Calculated properties

Within r2SCAN, In₃Ga₂AlP₆ (P-4m2, #115) is found to have a conventional cell volume of 275.1 Å³, a number of formula units Z of 1 and a volume per atom of 22.92 Å³.
ZrBrCl (P2₁/m, #11) was studied in r²SCAN+D3(BJ)-ATM, where its conventional cell volume equals 145.0 Å³ and its number of formula units Z equals 2.
Within HISS, RhAgCu₄ (F-43m, #216) is found to have a volume of the conventional unit cell (Z = 4) of 314.3 Å³.
Within r2SCAN, brownmillerite-type Sr₂Fe₂O₅ (Ima2, #46) is found to have a volume of the conventional unit cell of 484.9 Å³ and a number of formula units Z of 4.
Within LDA, rock-salt NaCl (Fm-3m) is found to have a unit cell volume of 165.1 Å³ and a number of atoms in the cell of 8.
Within PBEsol, Cd₃AsBr₃ (Pm, #6) is found to have a unit cell volume of 235.6 Å³ and a number of atoms in the cell of 7.
Sr2PtTeO6 (C2/m) was studied in PET-OMAD-S (machine-learned potential), where its cell volume equals 280.9 Å³ and its number of atoms in the cell equals 20.
PtMoO₅ (P2₁/c, #14) was studied in r2SCAN, where its volume of the conventional unit cell (28 atoms) equals 311.9 Å³.
InGa₃P₃Sb (P3m1, #156) was studied in PBE0, where its unit cell volume (8 atoms) equals 189.4 Å³.
Within r2SCAN, Mg₃Pt₃Ge₂Sb (Imm2, #44) is found to have a conventional cell volume of 345.4 Å³, a number of formula units Z of 2 and a volume per atom of 19.19 Å³.
Mn3Ir (P63/mmc) was studied in PBE, where its volume of the conventional unit cell (Z = 2) equals 93.42 Å³.
Within r2SCAN, Sr₃Ta₂O₇ (I4/mmm, #139) is found to have a volume of the unit cell (Z = 2) of 334.6 Å³.